ordered CoSe0.5S0.5 in P2, no. 3 by r2SCAN + SOC -> magnetic anisotropy constant 1.51 MJ/m³, magnetic anisotropy energy 0.33 meV per magnetic atom
thallium bismuth manganese fluoride TlBiMnF6 in P-31c, no. 163 by r2SCAN + SOC -> magnetic anisotropy constant 0.094 MJ/m³, magnetic anisotropy energy 0.10 meV per magnetic atom, magnetic anisotropy field 0.71 T, magnetic hardness parameter 1.03, bound on the energy product 22 kJ/m³, spin magnetisation 0.33 T
intermetallic MnFe5Co6 in Immm, no. 71 by r2SCAN + SOC -> magnetic anisotropy constant 0.038 MJ/m³, magnetic anisotropy energy 0.0027 meV per magnetic atom, spin magnetisation 2.43 T
barium cobalt manganese oxide Ba3CoMn2O9 in C2/m, no. 12 by r2SCAN + SOC -> magnetic anisotropy constant 0.30 MJ/m³, magnetic anisotropy energy 0.12 meV per magnetic atom